First-principles data

Within PET-OMat-S (machine-learned potential), ZrNb2N3 [P-3m1] is found to have a volume of the conventional unit cell (Z = 1) of 68.33 Å³.
In5AsSb4 [I-4] was studied in DFT-r2SCAN, where its volume of the conventional unit cell equals 675.5 Å³ and its number of formula units Z equals 2.
Li2ZnGeTe2Se2 [P1] was studied in DFT-PBEsol, where its unit-cell volume equals 207.1 Å³ and its number of formula units Z equals 1.
Ca2Ir2Ge [Immm] was studied in DFT-r2SCAN, where its cell volume V (Z = 2) equals 203.9 Å³ and its volume per atom equals 20.39 Å³.
Within r2SCAN+rVV10, SiTe2 [P21/c] is found to have a conventional cell volume of 1178 Å³ and a number of formula units Z of 12.
Within DFT-PBEsol, MnSbS2Br [C2/m] is found to have a unit cell volume of 439.2 Å³ and a number of atoms in the cell of 20.
Within DFT-r2SCAN, MgLa2Al [Fm-3m] is found to have a unit cell volume of 468.1 Å³ and a number of atoms in the cell of 16.
L12 Ni3Fe [Pm-3m] was studied in SevenNet-l3i5 (machine-learned potential), where its unit cell volume equals 44.28 Å³ and its number of atoms in the cell equals 4.
Within DFT-r2SCAN, ZnGa3Al2 [P-1] is found to have a unit cell volume (6 atoms) of 100.8 Å³ and a volume per atom of 16.80 Å³.
Within DFT-r2SCAN, SrMgSn [Pnma] is found to have a cell volume V (Z = 4) of 355.6 Å³.
Within DFT-PBEsol, SmCoGe [P4/nmm] is found to have a unit-cell volume of 110.8 Å³ and a number of atoms in the cell of 6.
rock-salt SrS was studied in SCAN, where its cell volume V equals 220.0 Å³ and its number of formula units Z equals 4.
Nb3Co3Be2P [P-6] was studied in DFT-r2SCAN, where its conventional cell volume equals 111.0 Å³ and its number of formula units Z equals 1.
Within LAK, L12 Ni3Al is found to have a volume of the conventional unit cell (4 atoms) of 45.82 Å³.
Within DFT-PBEsol, Zr4WCr [P4/mmm] is found to have a cell volume of 113.5 Å³ and a number of atoms in the cell of 6.
BeF2 [P1] was studied in r2SCAN+rVV10, where its unit cell volume equals 551.9 Å³ and its number of atoms in the cell equals 36.
Within MS-B86bl, VH4O2Cl2 [C2/m] (remark: not the ground state; doubtful: it relaxed to a cell whose proportions differ from the given one's by over 8%) is found to have a unit-cell volume (18 atoms) of 259.4 Å³ and a volume per atom of 14.41 Å³.
Within DFT-PBEsol, LaTiAl2O6 [P4/mmm] is found to have a unit-cell volume (Z = 1) of 99.95 Å³.
LuMg3N3 [P63/mmc] was studied in DFT-r2SCAN, where its unit-cell volume (14 atoms) equals 177.9 Å³ and its volume per atom equals 12.71 Å³.
AuTeI [P21/c] was studied in optB88-vdW, where its unit-cell volume (12 atoms) equals 402.4 Å³.
ordered HfTe0.25Se0.75 [P1] was studied in DFT-PBEsol, where its volume of the unit cell equals 316.8 Å³ and its number of atoms in the cell equals 16.
PbAl2S4 [P4/nbm] was studied in PET-MAD-S 1.6 (machine-learned potential), where its cell volume equals 325.6 Å³, its number of formula units Z equals 2 and its volume per atom equals 23.26 Å³.
Cd7Pb [P4/mmm] was studied in MACE-MPA-0 (machine-learned potential), where its cell volume equals 194.0 Å³ and its number of atoms in the cell equals 8.
Within DFT-PBEsol, In3Ga3AlP7 [R3m] is found to have a unit cell volume (hexagonal axes) of 939.6 Å³, a number of formula units Z of 3 and a volume per atom of 22.37 Å³.